Simulation summary

When Sr4ON2 (P2/m, no. 10) is calculated with r²SCAN, the magnetic moment is 0.03 μB per formula unit.
We ran HSEsol on Y2TlCsS4 (P2/m, no. 10) and found that its magnetic moment is 0.00 μB/formula unit.
We ran r²SCAN on TaCrO4F3 (Cc, no. 9) and found that its total magnetic moment is 0.00 μB per formula unit.
When CuNi2 (Immm, no. 71) is calculated with r²SCAN, the net magnetic moment per formula unit is 1.22 μB.
We ran r²SCAN on Cr3Fe2CuS8 (R3m, no. 160) and found that its total spin moment is 0.00 μB per formula unit.
When In4Al5As9 (I-4m2) is calculated with r²SCAN, the magnetic moment per formula unit is 0.00 μB.
When BiLuS3 (R3c, no. 161) is calculated with r²SCAN, the magnetic moment per formula unit is 0.00 μB.
We ran r²SCAN on K2SrF4 (I-42d) and found that its net magnetic moment is 0.00 μB/formula unit.
We ran r²SCAN on HfOs2Si (Fm-3m, no. 225) and found that its total magnetic moment is 0.00 μB per formula unit.
We ran r²SCAN on BaAg2GeS4 (I222) and found that its magnetic moment is 0.00 μB per formula unit.
We ran r²SCAN+rVV10 on TlTbTe2 (R-3m) (remark: 4f moments left out) and found that its total magnetic moment is 0.00 μB per formula unit.
We ran GGA-PBEsol on CoFe4Ni3 (C2) (remark: another spin order may be lower) and found that its total magnetic moment is 13.54 μB per formula unit.